| formula | space group | functional | result |
|---|---|---|---|
| Cr8 Mn1 | I4/mmm, No. 139 | r2SCAN meta-GGA | number of electrons in occupied 3d states per Cr atom 5.0; mean energy of the filled chromium 3d states measured from the Fermi level -2.73 eV; number of electrons in occupied 3d states per Mn atom 5.6; mean energy of the filled manganese 3d states measured from the Fermi level -3.54 eV |
| Yb2NCl3 | P-1 | r2SCAN meta-GGA | number of electrons in occupied 5d states per Yb atom 1.1; occupied Yb 5d band center relative to the valence band maximum -5.07 eV; number of electrons in occupied 4f states per Yb atom 13.7; occupied Yb 4f band center relative to the valence band maximum -0.49 eV; number of electrons in occupied 2p states per N atom 3.7; occupied N 2p band center relative to the valence band maximum -4.69 eV |